| crystal | space group | system | theory | remark | result |
|---|---|---|---|---|---|
| BaSrW2O8 | I-4 | - | DFT (PBEsol) | - | computed electronic band gap 4.41 eV |
| BaBiS3 | P212121, orthorhombic | - | r²SCAN+rVV10 shifted to the HSE06 gap | - | computed absorption onset energy minus bandgap 0.67 eV; photon energy hν at the 10 per micron onset of direct absorption 2.29 eV; α_dir(589 nm) 0.81 per μm; photovoltaic efficiency limit of a 0.5 μm film from direct optical transitions 14.2 % |
| L21 Ni2TiGa | - | - | DFT (r2SCAN) | - | shear modulus 56.2 GPa; tensile modulus 153 GPa; transverse contraction ratio 0.36; mass density 7.87 g/cc; modulus of hydrostatic compression 185 GPa; universal anisotropy index A^U 2.8 |
| TiAt2Br | Amm2, orthorhombic | - | r²SCAN+rVV10 | - | number of 3d electrons per titanium atom in filled states 2.7; barycentre of the filled part of the Ti 3d band referenced to the valence band edge Ev -2.45 eV; number of 6p electrons per astatine atom in filled states 5.2; barycentre of the filled part of the At 6p band referenced to the valence band edge Ev -2.69 eV; number of 4p electrons per bromine atom in filled states 5.3; barycentre of the filled part of the Br 4p band referenced to the valence band edge Ev -4.26 eV |
| BaGdO3 | R-3c, rhombohedral | - | DFT (r2SCAN) | - | Vzz at the Ba nucleus 6.86 ×10²¹ V/m²; EFG asymmetry parameter η at the Ba site 0.00; magnitude of the Ba quadrupole coupling constant 39.1 MHz; highest-frequency Ba NQR line 19.6 MHz; Vzz at the Gd nucleus 4.17 ×10²¹ V/m²; EFG asymmetry parameter η at the Gd site 0.00 |
| TiNb4Ir5 | P4/mmm | - | DFT (r2SCAN) | - | avg. Bader charge (Ti) 1.56 e; avg. Bader charge (Nb) 1.23 e; avg. Bader charge (Ir) -1.30 e |
| Ge in place of Ga at the interface of Pd(001) on GaN(0001) | - | 1.42×10¹⁴ per cm² | DFT (r2SCAN) | a lone dopant may differ; an idealized interface; this method failed its lab check on Si and Ge | E(Ga site, bulk GaN) − E(main interface site) 1.60 eV; relative energy for Ga-site substitution in the 5th GaN atomic layer (main interface site taken as zero) 0.80 eV; energy difference (Ga site in the 3rd atomic plane of GaN minus main interface site) 0.32 eV; ΔE vs. main interface site (Ga site, GaN atomic layer 1) 0.00 eV |
| Co2Ni4AlGe5 | I4/mmm, tetragonal | - | DFT (PBEsol) | without LO-TO splitting | highest Γ-point phonon frequency 297 1/cm |
| Ti3V3Pt2 | R32, rhombohedral | - | DFT (r2SCAN) | - | Vzz at the Ti nucleus 3.19 ×10²¹ V/m²; EFG asymmetry parameter η at the Ti site 0.07; magnitude of the Ti quadrupole coupling constant 19.0 MHz; highest-frequency Ti NQR line 4.08 MHz; Vzz at the V nucleus 2.45 ×10²¹ V/m²; EFG asymmetry parameter η at the V site 0.05 |
| Sm2Tc2O7 | Fd-3m, cubic | - | DFT (r2SCAN) | - | non-4f contribution to the total magnetic moment 0.00 μB per formula unit |
| KPd2O3 | R-3m | - | AMSET (on r²SCAN's bands) | - | electron mobility in the photodiode 2.2 cm2/V·s; hole mobility in the photodiode 13.2 cm2/V·s |
| VW2TaS8 | P3m1 | neutral S vacancy (site 2 of 8), 36-atom cell, from the pure elements | rVV10 | - | energy of formation 1.32 eV |